Computed values

Formula	Space group	Theory	Plasma frequency ωp [eV]	Root-mean-square Fermi velocity [×10⁵ m/s]	ρ0 × λ [×10⁻¹⁶ Ω m²]	Minimum unscreened plasma frequency [eV]	Largest intraband plasma frequency [eV]	ρλ product along the best axis [×10⁻¹⁶ Ω m²]
Ga₃CaBa	#63	r2SCAN meta-GGA	2.64	3.28	25.1	1.87	3.49	15.1
Mg₅Sr₂As₃N₂	#139	r2SCAN meta-GGA	1.98	2.90	37.8	1.07	2.30	28.0
ScSr₂P₂	#72	r2SCAN+rVV10	1.22	2.37	89.2	0.54	1.47	50.8
Ta₆S	#2	r2SCAN meta-GGA	1.89	2.17	33.0	1.62	2.13	27.6
Au4GaAl	P4/mmm	r2SCAN meta-GGA	7.13	11.3	11.5	6.02	7.62	10.2
MnCuO₃F	#12	r2SCAN+U	0.72	1.35	159	0.59	0.92	110
Ir₂WTa	#123	r2SCAN meta-GGA	7.42	7.23	6.88	7.19	7.54	6.43
Sn₃Rh	#64	r2SCAN meta-GGA	3.81	6.33	23.5	2.40	4.42	18.2
Sc4HfAg	P4/mmm	r2SCAN meta-GGA	2.58	2.18	19.0	1.10	3.06	14.0
CaAuZn	Imm2	r2SCAN meta-GGA	4.96	6.33	14.4	3.69	5.77	11.4
ZnAu₄Cu₄	#139	r2SCAN meta-GGA	7.34	10.9	10.5	7.26	7.51	9.64
NiLa₂	#12	r2SCAN meta-GGA	2.77	3.02	21.4	2.19	3.19	17.0
Sn₂RhNiCa₂	#26	r2SCAN meta-GGA	3.10	3.98	21.8	2.54	3.97	14.3
W₂Ta	#12	r2SCAN meta-GGA	6.33	8.01	10.7	5.71	6.76	9.23
Bi₄Sc₅	#87	r2SCAN+rVV10	1.25	1.88	63.2	0.74	1.89	29.2
Ir₅Mg₃Si₂	#127	r2SCAN meta-GGA	3.84	5.74	20.8	2.99	5.14	11.3